Computed values

Ge3TeSe2 (P3m1) by r²SCAN+rVV10 → average Bader charge of Ge 0.59 e, average Bader charge of Te -0.41 e, average Bader charge of Se -0.68 e
Rh2O3(III), spin polarisation off by r²SCAN+U → E_f -0.98 eV/atom [expt.: Rh2O3 (phase not stated): formation enthalpy -91.5 kcal/mol (298 K)]